First-principles data

crystal  symmetry  functional  result
Ge16 Hf15 Pt1  Cm, No. 8  r2SCAN meta-GGA  unit-cell volume 1171 Å³; number of formula units Z 2
C1 O2  P6₂22, No. 180  DFT (PBEsol)  unit-cell volume (Z = 3) 73.27 Å³; volume per atom 8.141 Å³
Nb  P4₂/mnm, No. 136  r2SCAN meta-GGA  unit-cell volume 555.0 Å³; number of atoms in the cell 30
K2 Sb1 Sc1 Te4  P2/m, No. 10  r²SCAN+rVV10  unit-cell volume 268.5 Å³; number of atoms in the cell 8